Computed values

| Crystal | Symmetry | Method | Remark | Total magnetic moment [μB per formula unit] |
|---|---|---|---|---|
| D019 Fe<sub>3</sub>Ga | - | WC | - | 6.30 |
| Fe<sub>2</sub>Sb<sub>3</sub> | No. 167 | rVV10 | other calculations of this phase find no net moment | 1.28 |
| Nb<sub>3</sub>SnC | No. 63 | r²SCAN | - | 0.00 |
| Hf2ZrC2N | P4/nmm | GGA-PBEsol | - | 0.00 |
| Ce<sub>2</sub>YCd<sub>9</sub> | No. 71 | GGA-PBEsol | another spin order may be lower | 1.79 |
| Sb<sub>8</sub>Te<sub>9</sub> | No. 166 | r2SCAN+rVV10 | - | 0.00 |
| Ba2CeCu4O8 | Cmmm | r²SCAN | - | 0.00 |
| Na<sub>4</sub>InO | No. 216 | r²SCAN | - | 0.50 |
| BiIr2SbS2 | P21 | r2SCAN+rVV10 | - | 0.00 |
| layered perovskite Sr2RuO4 | I4/mmm | RPBE | in its own antiferromagnetic order | 0.00 |
| RbNa<sub>2</sub>Th<sub>6</sub>Mg<sub>8</sub>P<sub>8</sub>N<sub>6</sub>H | No. 156 | r2SCAN+rVV10 | - | 0.00 |
| Fe<sub>4</sub>PtPd<sub>2</sub>Ni<sub>3</sub> | No. 99 | GGA-PBEsol | another spin order may be lower | 13.74 |
| YFeTeO<sub>6</sub> | No. 163 | r²SCAN | other calculations of this phase find no net moment | 5.00 |
| LaNiScS<sub>3</sub> | No. 11 | r²SCAN | - | 0.00 |
| α′-CoFe | - | AM05 | - | 4.50 |
| perovskite calcium manganese oxide | No. 62 | r2SCAN+U+rVV10 | - | 0.00 |
| Cs<sub>2</sub>Rb<sub>2</sub>Ge<sub>4</sub>Nb<sub>2</sub>O<sub>15</sub> | No. 5 | r²SCAN | - | 0.00 |
| Hf<sub>2</sub>Pt<sub>2</sub>AlSb | No. 115 | r²SCAN | - | 0.00 |
| Mn<sub>4</sub>Ag<sub>3</sub>O<sub>8</sub> | No. 59 | r²SCAN | another spin order may be lower | 15.0 |
| Rh<sub>3</sub>InC | No. 221 | r²SCAN | - | 0.00 |
| NaLiPt<sub>2</sub>Al<sub>2</sub> | No. 164 | r2SCAN+rVV10 | - | 0.00 |
| GdBO<sub>3</sub> (gadolinium orthoborate) | No. 62 | r²SCAN | - | 0.00 |
| Ba<sub>3</sub>Fe<sub>2</sub>CuO<sub>8</sub> | No. 47 | HSE | another spin order may be lower | 8.50 |
| La<sub>10</sub>Ga<sub>5</sub>Br<sub>4</sub> | No. 140 | r2SCAN+rVV10 | - | 0.23 |
| SbO<sub>2</sub>F | No. 14 | r2SCAN+rVV10 | - | 0.00 |
| Li3Mg2WO6 | C2/m | r2SCAN+U | - | 0.00 |
| Ti<sub>2</sub>FePtCo<sub>2</sub>Al<sub>2</sub> | No. 115 | WC | another spin order may be lower | 0.92 |
| anti-Ruddlesden-Popper Sr<sub>4</sub>Sb<sub>2</sub>O | No. 139 | r²SCAN | - | 0.00 |
| Co<sub>4</sub>AsP<sub>3</sub> | No. 11 | r²SCAN | - | 1.21 |
| BaPd<sub>2</sub>GeAs | No. 139 | r²SCAN | - | 0.00 |
| CrNbO<sub>4</sub> (chromium orthoniobate) | No. 119 | GGA-PBE | - | 2.98 |
| La<sub>3</sub>RuAl<sub>2</sub>O<sub>9</sub> | No. 123 | LAK | doubtful; another spin order may be lower | 1.00 |